crystal & space group & system & method & remark & result \\
\hline
Sc4Ir5Ga & #123 & - & DFT (r2SCAN) & - & states at the Fermi level 0.20 per eV per atom \\
Cu3PSe2S2 & #31 & - & r²SCAN + SOC & The undoped crystal's own electrons and holes change the coefficient by 10 μV/K or more up to 10¹⁹ per cm³ at 900 K, and the second set's often at heavier doping and lower temperature too. Those values hang on the gap, and on giving electrons and holes the same relaxation time. r2SCAN usually makes a gap too narrow. HSE06 gives these bands a gap of 1.56 eV & undoped Seebeck coefficient (600 K) -195 μV/K; undoped Seebeck coefficient (900 K) -95 μV/K \\
Ca2AuZn & P21/m & - & DFT (r2SCAN) & - & states at Fermi level with spin-orbit coupling 0.61 per eV per atom \\
NiFe2S4 & #227 & - & DFT (r2SCAN) & metallic, and in good metals electrons carry most of the heat & bulk over shear modulus 1.89; longitudinal sound speed 6.22 km/s; transverse sound speed 3.47 km/s; mean sound speed 3.86 km/s; Debye temperature 467 K; minimum lattice thermal conductivity 1.2 W/(m K) \\
tetragonal AlInAs2 (100) [zincblende (110)]/orthorhombic red lead (100) & - & - & r²SCAN+rVV10 & - & work of separation 1.49 J/m²; shortest distance across 1.70 Å; interface dipole -0.320 eV \\
germanium selenide monolayer/molybdenum (100) & - & - & r²SCAN+rVV10 & the sheet didn't stay whole & unrelaxed work of separation 4.76 J/m²; work function of the contact 3.92 eV; change of vacuum level on adding the sheet 0.698 eV \\
Ti(SO4)2 & #146 & - & DFT (r2SCAN) & - & volume 14 Å³/atom \\
FePdOTe & #129 & - & DFT (r2SCAN) & - & states at Fermi level with spin-orbit coupling 0.47 per eV per atom \\
MoO(PO4) & #9 & at 300 K & r²SCAN+U & - & frequency below which heat is carried in 100 nm grains (50%) 75 cm-1; frequency below which heat is carried in 100 nm grains (90%) 262 cm-1 \\
CaLa2Cu2O6 & #139 & - & DFT (r2SCAN) & - & density of states within about 0.4 eV of the Fermi level 0.147 states/eV per atom \\
Ca3SbO6 & #12 & 121Sb Mössbauer parameters & DFT (r2SCAN) & - & isomer shift against InSb (Sb) 8.40 mm/s; quadrupole coupling (Sb) -3.35 mm/s; field gradient Vzz (Sb) 7.64 ×10²¹ V/m²; field gradient's asymmetry (Sb) 0.22 \\
YAgAuIn & I-4m2 & - & DFT (r2SCAN) & - & density of states within about 0.4 eV of the Fermi level 0.353 states/eV per atom; highest zone-centre vibration of the computed cell 170.7 cm⁻¹; energy of mixing from YAg2In and YAu2In in the Fm-3m structure -13.00 meV/atom \\